First-principles data

Within r2SCAN+rVV10, YSc2O4 in Cmmm is found to have a shear modulus of elasticity of 85 GPa and an E of 209 GPa.
Within r2SCAN, L12-ordered CoNi₃ is found to have a shear modulus of elasticity of 92.0 GPa, an E of 241 GPa, a Poisson ratio (ν) of 0.31, a ρ_calc of 9.16 g/cm^3, a B of 213 GPa and a universal anisotropy index A^U of 0.66.